DFT results

| crystal | symmetry | functional | remark | Debye temperature (elastic) [K] |
|---|---|---|---|---|
| Li2TlBiO4 | I-42m | GAM | doubtful: it relaxed to a cell whose proportions differ from the given one's by over 8% | 197.2 |
| LiGaSn2O6 | #146 | GGA-PBEsol | - | 543.1 |
| Ga3InNAs3 | #25 | PET-OMat-S (machine-learned potential) | - | 308.9 |
| In3N2As | #119 | LDA | - | 266.2 |
| chalcopyrite ZnSiSb2 | - | rev-vdW-DF2 | - | 263.9 |
| Sc6SbAs2Se3 | #12 | HSE | - | 396.7 |
| BaCuBi | #187 | LDA | - | 204.0 |
| BeZn2SeTe2 | P3m1 | r²SCAN | - | 276.6 |
| ScTeH | P-6m2 | HSE | - | 413.4 |
| ZrRh2Pd | P4/mmm | GGA-PBEsol | - | 426.0 |
| ordered Mg0.75Hg0.25S0.5Se0.5 | #25 | GGA-PBEsol | - | 224.5 |
| Y4InSe2S | #139 | PET-MAD-S 1.6 (machine-learned potential) | - | 285.3 |